- CsCuS4 [P212121], electrons: r2SCAN+SOC thermopower at 300 K for a doping level of 1e+18 cm⁻³ -756 μV/K, thermopower at 300 K for a doping level of 1e+19 cm⁻³ -557 μV/K, thermopower at 300 K for a doping level of 1e+20 cm⁻³ -358 μV/K, thermopower at 300 K for a doping level of 1e+21 cm⁻³ -155 μV/K
- SiP [R-3m], holes: HSE06+SOC thermopower at 300 K for a doping level of 1e+18 cm⁻³ 442 μV/K, thermopower at 300 K for a doping level of 1e+19 cm⁻³ 247 μV/K, thermopower at 300 K for a doping level of 1e+20 cm⁻³ 84 μV/K
- AgAuGa2Te4 [I-4], electrons: r2SCAN+SOC (remark: The undoped crystal's own electrons and holes change the coefficient by 10 μV/K or more up to 10¹⁸ per cm³ at 600 K and up to 10¹⁸ at 900 K, and the second set's often at heavier doping and lower temperature too. Those values hang on the gap, and on giving electrons and holes the same relaxation time. r2SCAN usually makes a gap too narrow. HSE06 gives these bands a gap of 0.58 eV) thermopower at 300 K for a doping level of 1e+18 cm⁻³ -103 μV/K, thermopower at 300 K for a doping level of 1e+19 cm⁻³ -41 μV/K
- NH4NaPO3F·H2O [Pc], holes: HSE06+SOC (remark: The holes are so heavy that they may hop rather than move in bands, which the calculation assumes) thermopower at 300 K for a doping level of 1e+18 cm⁻³ 783 μV/K, thermopower at 300 K for a doping level of 1e+19 cm⁻³ 585 μV/K, thermopower at 300 K for a doping level of 1e+20 cm⁻³ 387 μV/K, thermopower at 300 K for a doping level of 1e+21 cm⁻³ 188 μV/K
- Cu2CdSiTe2Se2 [Fmm2], electrons: r2SCAN+SOC (remark: The undoped crystal's own electrons and holes change the coefficient by 10 μV/K or more up to 10¹⁹ per cm³ at 900 K, and the second set's often at heavier doping and lower temperature too. Those values hang on the gap, and on giving electrons and holes the same relaxation time. r2SCAN usually makes a gap too narrow. HSE06 gives these bands a gap of 1.08 eV) thermopower at 300 K for a doping level of 1e+18 cm⁻³ -302 μV/K, thermopower at 300 K for a doping level of 1e+19 cm⁻³ -144 μV/K, thermopower at 300 K for a doping level of 1e+20 cm⁻³ -47 μV/K
- ZnSb2F8 [C2/m], holes: HSE06+SOC thermopower at 300 K for a doping level of 1e+18 cm⁻³ 716 μV/K, thermopower at 300 K for a doping level of 1e+19 cm⁻³ 518 μV/K, thermopower at 300 K for a doping level of 1e+20 cm⁻³ 322 μV/K, thermopower at 300 K for a doping level of 1e+21 cm⁻³ 136 μV/K
- Na2ZnGe [Cmcm], holes: HSE06+SOC thermopower at 300 K for a doping level of 1e+18 cm⁻³ -22 μV/K, thermopower at 300 K for a doping level of 1e+19 cm⁻³ -6 μV/K, thermopower at 300 K for a doping level of 1e+20 cm⁻³ 51 μV/K, thermopower at 300 K for a doping level of 1e+21 cm⁻³ 23 μV/K
- LiGe [I41/a], electrons: r2SCAN+SOC (remark: The undoped crystal's own electrons and holes change the coefficient by 10 μV/K or more up to 10²⁰ per cm³ at 300 K, up to 10²¹ at 600 K and up to 10²¹ at 900 K, and the second set's often at heavier doping and lower temperature too. Those values, of which some even have their sign reversed, hang on the overlap, and on giving electrons and holes the same relaxation time. r2SCAN can close a real gap. HSE06 gives these bands no gap) thermopower at 300 K for a doping level of 1e+18 cm⁻³ -3 μV/K, thermopower at 300 K for a doping level of 1e+19 cm⁻³ -4 μV/K, thermopower at 300 K for a doping level of 1e+20 cm⁻³ -12 μV/K, thermopower at 300 K for a doping level of 1e+21 cm⁻³ -44 μV/K
- AgMgGaF6 [P-31c], holes: r2SCAN+SOC (remark: The holes are so heavy that they may hop rather than move in bands, which the calculation assumes) thermopower at 300 K for a doping level of 1e+18 cm⁻³ 808 μV/K, thermopower at 300 K for a doping level of 1e+19 cm⁻³ 610 μV/K, thermopower at 300 K for a doping level of 1e+20 cm⁻³ 412 μV/K, thermopower at 300 K for a doping level of 1e+21 cm⁻³ 212 μV/K
- AlB2-type ZrB2 [P6/mmm], holes: HSE06+SOC thermopower at 300 K for a doping level of 1e+18 cm⁻³ -10 μV/K, thermopower at 300 K for a doping level of 1e+19 cm⁻³ -10 μV/K, thermopower at 300 K for a doping level of 1e+20 cm⁻³ -10 μV/K, thermopower at 300 K for a doping level of 1e+21 cm⁻³ -13 μV/K
- ordered CaTe0.8S0.2 [Immm], electrons: HSE06+SOC thermopower at 300 K for a doping level of 1e+18 cm⁻³ -485 μV/K, thermopower at 300 K for a doping level of 1e+19 cm⁻³ -290 μV/K, thermopower at 300 K for a doping level of 1e+20 cm⁻³ -113 μV/K, thermopower at 300 K for a doping level of 1e+21 cm⁻³ -31 μV/K
- HfZr2Ni3PdAs4 [Pm], holes: r2SCAN+SOC (remark: The undoped crystal's own electrons and holes change the coefficient by 10 μV/K or more up to 10²¹ per cm³ at 300 K, up to 10²¹ at 600 K and up to 10²¹ at 900 K, and the second set's often at heavier doping and lower temperature too. Those values, of which some even have their sign reversed, hang on the overlap, and on giving electrons and holes the same relaxation time. r2SCAN can close a real gap. HSE06 gives these bands no gap) thermopower at 300 K for a doping level of 1e+18 cm⁻³ -1 μV/K, thermopower at 300 K for a doping level of 1e+19 cm⁻³ -1 μV/K, thermopower at 300 K for a doping level of 1e+20 cm⁻³ 2 μV/K, thermopower at 300 K for a doping level of 1e+21 cm⁻³ 17 μV/K
- YCo3O6 [C2/m], electrons: r2SCAN+U+SOC thermopower at 300 K for a doping level of 1e+18 cm⁻³ -683 μV/K, thermopower at 300 K for a doping level of 1e+19 cm⁻³ -485 μV/K, thermopower at 300 K for a doping level of 1e+20 cm⁻³ -291 μV/K, thermopower at 300 K for a doping level of 1e+21 cm⁻³ -125 μV/K
- tetragonal TlSe, electrons: HSE06+SOC thermopower at 300 K for a doping level of 1e+18 cm⁻³ -421 μV/K, thermopower at 300 K for a doping level of 1e+19 cm⁻³ -230 μV/K, thermopower at 300 K for a doping level of 1e+20 cm⁻³ -81 μV/K, thermopower at 300 K for a doping level of 1e+21 cm⁻³ -39 μV/K
- Y2Ti4O11 [C2/c], holes: r2SCAN+SOC (remark: The holes are so heavy that they may hop rather than move in bands, which the calculation assumes) thermopower at 300 K for a doping level of 1e+18 cm⁻³ 739 μV/K, thermopower at 300 K for a doping level of 1e+19 cm⁻³ 540 μV/K, thermopower at 300 K for a doping level of 1e+20 cm⁻³ 343 μV/K, thermopower at 300 K for a doping level of 1e+21 cm⁻³ 151 μV/K
- BaAg2SiSeS3 [P1], electrons: r2SCAN+SOC thermopower at 300 K for a doping level of 1e+18 cm⁻³ -332 μV/K, thermopower at 300 K for a doping level of 1e+19 cm⁻³ -151 μV/K, thermopower at 300 K for a doping level of 1e+20 cm⁻³ -46 μV/K